First-principles data

| Formula | Theory | Remark | Phonon contribution to the thermal conductivity at 300 K [W/(m·K)] |
|---|---|---|---|
| Co0.68Ga0.2Zr0.12 metallic glass | r2SCAN | a learned potential made the glass; this method failed its lab check | 0.83 |
| Fe0.55Al0.2B0.25 metallic glass | r2SCAN | a learned potential made the glass; this method failed its lab check | 0.83 |
| Co0.89Hf0.11 metallic glass | r2SCAN | a learned potential made the glass; some cells are partly ordered; this method failed its lab check | 0.76 |